DFT results

Formula & Symmetry & System & Theory & Remark & Result & observed \\
\hline
KLiTaNbO6 & C2 & - & MACE-MPA-0 (machine-learned potential) & - & min. optical phonon freq. at Γ (imag. as negative) 45.47 1/cm & - \\
IrNa2O4 & P21/c, #14 & - & r2SCAN+rVV10 & the magnetic order is undecided & net magnetization 0.00 μB per atom & - \\
YTe & P-6m2, #187 & - & DFT-PBE & without LO-TO splitting & maximum zone-center phonon frequency (no LO-TO splitting) 171 1/cm & - \\
K3Sb & P63/mmc, #194 & - & GLLB-SC & - & electron effective mass 0.25 m_0 & - \\
hexagonal close-packed Re & - & - & DFT-PBEsol & - & theoretical energy gap 0.00 eV & band gap = 0 eV (a metal, no gap) \\
SrPt2 & Fd-3m & - & DFT-PBEsol & - & ΔEf -0.84 eV atom⁻¹ & - \\
SnPbO3 & R3c, #161 & - & DFT-PBE & - & net magnetization 0.00 μB per atom & - \\
WHfTaC3 & I4mm, #107 & - & DFT (r2SCAN) & - & atomic volume 11.2 A^3/atom & - \\
LuHBr2 & P63/mmc, #194 & - & hybrid DFT (HSE06) & - & theoretical energy gap 4.62 eV & - \\
LiFeS2 & I-42d & - & r2SCAN+rVV10 & - & maximum atomic magnetic moment μ_max 3.42 μ_B; μ0M 0.00 T; energy of the lowest non-ferromagnetic order relative to the ferromagnetic state -502 meV per magnetic atom & - \\
ordered Ge0.75Sn0.25C & P3m1, #156 & - & GFN1-xTB (tight binding) & - & atomic volume 15.7 A^3/atom & - \\
RuCo2PtSi8 & P2/m & - & MACE-MPA-0 (machine-learned potential) & - & atomic volume 14.3 A^3/atom & - \\
BiB3O6 & R3, #146 & - & DFT (r2SCAN) & - & theoretical Eg (direct) 4.86 eV & - \\
CrMn2I6 & P21/c, #14 & - & r2SCAN+U+rVV10 & - & maximal altermagnetic spin-splitting energy 0.13 eV; average altermagnetic (AM) splitting of opposite-spin bands 0.031 eV; E(lowest non-altermagnetic order) − E(lowest altermagnetic order) 0.1 meV per magnetic atom & - \\
Co2MgO3 & P3m1, #156 & at 16 GPa & RPBE & - & maximum local spin moment 2.129 μ_B & - \\
SbO2F & C2/m, #12 & - & hybrid DFT (HSE06) & - & theoretical Eg (direct) 2.97 eV & - \\
SnZrS4 & P3m1, #156 & iodine-on-sulfur substitution (site 3 of 8), 1 in 24 & PET-OMat-S+D3(BJ) (machine-learned potential) & - & substitution energy 0.32 eV & - \\
ordered Mg0.5Zn0.5O (010) & Cmmm, #65 & 11.7 Å film & DFT-PBEsol & - & surface formation energy 3.23 J m-2 & - \\
NiZnAs & F-43m & - & phonons alone in PBEsol, at 300 K & - & electron MFP at 300 K 7.5 nm & - \\
NaNCS & R3m & - & DFT-PBEsol & - & min. optical phonon freq. at Γ (imag. as negative) 86.57 1/cm & - \\
Zn4Y3RbTe2 & R3m, #160 & - & DFT (r2SCAN) & - & majority-minus-minority spin polarisation of the current 0.0 %; minimum directional plasma frequency 0.17 eV; maximum directional plasma frequency ωp,max 2.66 eV; resistivity–MFP product 45.7 10⁻¹⁶ Ω m²; ρλ along the best axis 30.6 10⁻¹⁶ Ω m²; root-mean-square band velocity at EF 3.70 10⁵ m/s & - \\
LiRhSiO4 & Imma & ion: Li, by: vacancy & the learned potential PET-MAD (on structures that it relaxed and DFT didn't) & - & activation energy for Li vacancy hopping (machine-learned force field) 0.17 eV; ML-potential V_Li diffusion barrier E_mig for transport in all three directions 0.52 eV & - \\
Sc2BiGdO6 & P21/m, #11 & - & DFT (r2SCAN) & the magnetic order is undecided & maximum atomic magnetic moment μ_max 6.84 μ_B; μ0M 0.00 T; energy of the lowest non-ferromagnetic order relative to the ferromagnetic state 0.0 meV per magnetic atom & - \\
Sb2O3 & Pccn, #56 & - & hybrid DFT (HSE06) & - & theoretical Eg (direct) 3.19 eV; theoretical Eg (with SOC) 3.18 eV & optical gap = 3.3 eV (orthorhombic) \\